Computed values

When LaRu$_2$As$_2$ (space group I4/mmm, No. 139) is calculated with r2SCAN, the vibrational entropy S$_{vib}$ at T = 50 K is 25.5 J/(mol K), the vibrational entropy S$_{vib}$ at T = 100 K is 67.0 J/(mol K), the vibrational entropy S$_{vib}$ at T = 200 K is 134.0 J/(mol K), the vibrational entropy S$_{vib}$ at T = 298 K is 179.5 J/(mol K), the vibrational entropy S$_{vib}$ at T = 600 K is 263.5 J/(mol K) and the vibrational entropy S$_{vib}$ at T = 1000 K is 327.0 J/(mol K).
When Sc$_4$SbTe$_3$ (space group I4/mmm, No. 139) is calculated with r2SCAN+rVV10, harmonic, at constant volume, the lattice specific heat at 298 K in the harmonic approximation (r2SCAN) is 191.2 J/(mol K).
We ran r2SCAN+rVV10 on RbCeTe$_2$ (space group R$\bar{3}$m, No. 166) and found that its heat capacity at 50 K and constant volume is 60.4 J/(mol K), its heat capacity at 100 K and constant volume is 86.4 J/(mol K), its heat capacity at 200 K and constant volume is 96.0 J/(mol K), its heat capacity at 298 K and constant volume is 98.0 J/(mol K), its heat capacity at 600 K and constant volume is 99.2 J/(mol K) and its heat capacity at 1000 K and constant volume is 99.6 J/(mol K).
When Au12Ge (space group Im-3) is calculated with r2SCAN, the energy above the hull (EAH) is 81 meV per atom, the cohesion energy is 3.38 eV per atom, the density of states at the Fermi level is 0.36 per eV per atom, the Sommerfeld parameter γ from the bare DOS at E$_F$ is 10.9 mJ/(mol K²), the crystal density is 17.39 g/cm^3 and the SOC-corrected formation energy is 0.083 eV per atom.